Computed values

According to r2SCAN+rVV10 shifted to the HSE06 gap, MgCl2·2H2O (C2/m, monoclinic) has an optical absorption edge at 1 μm⁻¹ (direct transitions only) of 7.03 eV, a computed absorption threshold measured from the band-gap energy of 0.07 eV, an optical absorption edge at 10 μm⁻¹ (direct transitions only) of 7.79 eV, a direct-transition absorption coefficient α(589 nm) of 0.00 per μm and an ideal solar cell efficiency for a 0.5 μm thick absorber with direct absorption only of 0.0 %.
According to r2SCAN, RbKCdH4 (Cmcm, orthorhombic) has an unsigned quadrupole coupling constant (QCC) of K of 1.22 MHz, a highest nuclear quadrupole resonance frequency of potassium of 0.649 MHz, a V_zz at the Cd nucleus of 2.84 ×10²¹ V/m² and an asymmetry parameter η of the Cd EFG tensor of 0.23.
According to r2SCAN, ZrAu2Zn6 (C2/m, monoclinic) has a bulk elastic modulus of 101 GPa.
At the r2SCAN level, Be2SnGeP4 (I-4) shows an energy separation ΔE to the next valence band of 0.00 eV.
According to r2SCAN, Sc6MgNi5 (Cmmm, orthorhombic) has a σ_abs/V for a small spherical nanoparticle in water at λ = 400–700 nm of 18 μm²/μm³ and a σ_abs/V for a small spherical nanoparticle in water at λ = 700–1350 nm of 10 μm²/μm³.
According to r2SCAN, a neutral niobium monovacancy (VNb) in Nb2GaC MAX phase (Nb-rich) has a ΔE_f without atomic relaxation of 3.83 eV and a change in total magnetic moment of 0.0 μ_B.
According to r2SCAN+rVV10, Fm-3m Co2FeSi(110) on Fm-3m Ag(110) has an ideal work of separation (W_sep) of 2.56 J/m^2, a minimum interfacial distance of 2.63 angstrom and a Φ(Co2FeSi) − Φ(Ag) of 0.591 eV.
According to r2SCAN, Ni7Si3 (C2/m) has a mean Ni Bader volume of 10.7 Å³ and a mean Si Bader volume of 10.3 Å³.
At the r2SCAN level, the (11-20) surface of La3BeVS7 (P63) (ending in La over LaS2) shows a m_loc of the uppermost V sites of 1.69 μ_B.
At the HISS level, the (11-20) facet of YbPt2B (P6222, hexagonal) (8.9 Å thick layer) shows a DOS within ~0.2 eV of E_F of 0.265 states/eV per atom.
According to r2SCAN+rVV10, Ca8Bi5Te (I-4, tetragonal) has a Fermi-level DOS projected onto Ca 3d orbitals (per eV per Ca atom) of 0.20, a Fermi-level DOS projected onto Bi 6s orbitals (per eV per Bi atom) of 0.003, a Fermi-level DOS projected onto Bi 6p orbitals (per eV per Bi atom) of 0.86, a Fermi-level DOS projected onto Te 5s orbitals (per eV per Te atom) of 0.003 and a Fermi-level DOS projected onto Te 5p orbitals (per eV per Te atom) of 0.10.
According to r2SCAN, Dy3Rh3Ga8 (Immm, orthorhombic) has a Re(ε) at 633 nm of 2.4 and an imaginary part of the dielectric function at 633 nm of 22.